YPtBi (F-43m)
functional: r2SCAN+D4
cell volume (Z = 4): 298.6 Å³
volume per atom: 24.88 Å³

Hg2TeS (P4/mmm)
functional: r²SCAN
cell volume: 99.86 Å³
number of formula units Z: 1

CSi₃O₈ (C2/m)
functional: LDA
cell volume: 177.5 Å³
number of formula units Z: 2

Zn₂SnS₄ (I4̄)
functional: r2SCAN+rVV10
cell volume (Z = 2): 306.9 Å³
volume per atom: 21.92 Å³

YPt3P (I4mm)
functional: optB88-vdW
cell volume (Z = 2): 177.9 Å³
volume per atom: 17.79 Å³

ordered ZnSe₀.₅Te₀.₅ (P3m1)
functional: PET-MAD-S 1.6 (machine-learned potential)
cell volume: 102.5 Å³
number of atoms in the cell: 4

RbLi₂Bi (Pmmn)
functional: HSE06+D3
cell volume: 223.5 Å³
number of atoms in the cell: 8

AlWO4 (C2/m)
functional: r²SCAN
cell volume (Z = 4): 237.4 Å³
volume per atom: 9.890 Å³

BaAu₂ZrSe₄ (Imm2)
functional: MACE-MPA-0 (machine-learned potential)
cell volume: 506.9 Å³
number of atoms in the cell: 16

LaRu2Zn2C (P4/mmm)
functional: r2SCAN+SOC
cell volume: 94.82 Å³
number of atoms in the cell: 6
volume per atom: 15.80 Å³

MgCu₂TiS₄ (I4̄)
functional: MACE-MPA-0 (machine-learned potential)
cell volume (16 atoms): 322.4 Å³

NbGa3 (I4/mmm)
functional: MACE-MPA-0 (machine-learned potential)
cell volume: 126.2 Å³
number of atoms in the cell: 8